PdNTe (space group P21/c) by r²SCAN+rVV10 => elastic stiffness constant C11 15.9 GPa, elastic stiffness constant C12 6.7 GPa, elastic stiffness constant C13 8.0 GPa, elastic stiffness constant C22 73.3 GPa, elastic stiffness constant C23 51.0 GPa, elastic stiffness constant C33 50.4 GPa
La₄MgMo₂O₁₂ (space group #2) by HSE06 => computed E_gap 1.93 eV